First-principles data

- Al2CaO4 [P6_3mc]: an optimally tuned hybrid (PBE-based) computed difference between the minimum direct gap and the fundamental gap with the optimally tuned hybrid functional 0.00 eV, tuned percentage of short-range HF exchange 37.3 %, Wannier spread Ω of the orbital used for tuning 4.18 Å²
- SrZn2N2 [P-3m1]: an optimally tuned hybrid (PBE-based, with a spin-orbit correction) computed difference between the minimum direct gap and the fundamental gap with the optimally tuned hybrid functional 0.00 eV
- tetragonal HfO2: an optimally tuned hybrid (PBE-based, with a spin-orbit correction) computed difference between the minimum direct gap and the fundamental gap with the optimally tuned hybrid functional 0.07 eV